DFT results

compound & symmetry & theory & K_0 [GPa] & experiment \\
\hline
IrW5Ta6 & Immm & r²SCAN & 267 & - \\
GeO2 & Pnma & r²SCAN & 41 & GeO2 (tetragonal, P42/mnm): bulk modulus 259 GPa \\
CuAl3Co6W2 & I4mm & PET-OMat-S (machine-learned potential) & 202 & - \\
Zn2Os2LaC & P4/mmm & HSE12 & 177 & - \\
MgSnC2O6 & R-3 & r²SCAN & 92 & - \\
Nb2InK3O8 & P-3m1 & GGA-PBEsol & 46 & - \\
ordered Sr5N2Se0.5S1.5 & P1 & HSE & 51 & - \\
Ga3Pt12V & P4/mmm & r²SCAN & 242 & - \\
Al2Mn4Bi2PbCaO16 & P1 & r2SCAN+U+rVV10 & 111 & - \\
CrNiGe & P-62m & r²SCAN & 142 & - \\
Bi3Ga4Sb & P-43m & r²SCAN & 45 & - \\
TiPN3 & P-1 & r²SCAN & 233 & - \\
Ga2Al4InP7 & Cm & PET-OMat-S (machine-learned potential) & 77 & - \\
Er2NiSn6 & Cmmm & r²SCAN & 71 & - \\
La2TiRh4Sb3 & P-4m2 & r²SCAN & 124 & - \\
ordered Mg0.5Hg0.5S & P-4m2 & PET-OMat-S (machine-learned potential) & 52 & - \\